Computed values

Calculations on K₃TaTe₂Se₂ (Fmm2) with r2SCAN+rVV10 yield a unit-cell volume (32 atoms) of 1124 Å³.
With r2SCAN, we obtain for PtCu8 (I4/mmm) a unit-cell volume (Z = 2) of 214.6 Å³ and a volume per atom of 11.92 Å³.
With r2SCAN, we obtain for Heusler Cu₂TiIn (Fm3̄m) a unit-cell volume of 238.1 Å³, a number of atoms in the cell of 16 and a volume per atom of 14.88 Å³.
With PET-OMAD-S (machine-learned potential), we obtain for Cu₂In₃ (P3̄m1) a unit-cell volume (5 atoms) of 94.61 Å³.
With r2SCAN+rVV10, we obtain for GaSb₄P₂As₃ (I4̄m2) a unit-cell volume (20 atoms) of 549.1 Å³ and a volume per atom of 27.46 Å³.
Calculations on Pb2Zn2Se3Te (R3m) with LDA yield a unit-cell volume (hexagonal axes) of 707.4 Å³, a number of formula units Z of 3 and a volume per atom of 29.48 Å³.
With r2SCAN, we obtain for Hg₄CdSe₄Te (Imm2) a unit-cell volume of 612.0 Å³, a number of formula units Z of 2 and a volume per atom of 30.60 Å³.
Calculations on Cd4BeO5 (I41/amd) with r2SCAN yield a unit-cell volume of 490.4 Å³ and a number of formula units Z of 4.